Calculated properties

Within PBEsol, the (100) surface of HfSiO (P4/nmm) (4.9 Å film) is found to have a surface energy γ of 1.52 J m⁻².
Within r2SCAN, the (211) surface of ZrOS (P213) is found to have a surface energy γ of 1.10 J m⁻².
Within r2SCAN, the (11-20) facet of trigonal Si3BC3P (#156) is found to have a surface energy γ of 2.55 J m⁻².
Within PBE, the (221) facet of cubic LaPt3 (#221) (same orientation, cut at a different position) is found to have a surface energy γ of 1.28 J m⁻².
Within r²SCAN+rVV10, the (110) surface of Hf2CuSb3 (P-4m2) is found to have a surface energy γ of 0.84 J m⁻².
The (110) facet of L10 CuNi (#123) (t_film = 8.7 Å) was studied in MEAM (force field), where its surface energy γ equals 1.57 J m⁻².
Within r²SCAN+rVV10, the (10-10) facet of trigonal Th2N3H (#156) is found to have a surface energy γ of 1.20 J m⁻².
The (010) facet of orthorhombic Sr5NiPd3Cu (#36) (NM calculation) was studied in r2SCAN, where its surface energy γ equals 0.40 J m⁻².
The (103) facet of tetragonal CaPd2Ge2 (#139) was studied in r²SCAN+rVV10, where its surface energy γ equals 1.08 J m⁻².
Within r²SCAN+rVV10, the (11-21) surface of LaPt2B (P6222) is found to have a surface energy γ of 1.60 J m⁻².
The (110) surface of half-Heusler ScPtSb (F-43m) was studied in r²SCAN+rVV10, where its surface energy γ equals 1.57 J m⁻².
The (010) facet of orthorhombic In3AsSb2 (#44) (t_film = 20.3 Å) was studied in PBE+D4 (remark: doubtful: it includes the strain energy of another functional's geometry), where its surface energy γ equals 0.55 J m⁻².
The (112) facet of tetragonal LaIrP (#109) was studied in PBE, where its surface energy γ equals 0.95 J m⁻².
The (001) facet of tetragonal PbF4 (lead(IV) fluoride) (#139) was studied in r2SCAN, where its surface energy γ equals 0.12 J m⁻².
The (010) facet of monoclinic NbVO5 (#8) (t_film = 7.5 Å) was studied in PBE, where its surface energy γ equals 0.37 J m⁻².
The (01-11) facet of 2H-cadmium diiodide was studied in r²SCAN+rVV10, where its surface energy γ equals 0.22 J m⁻².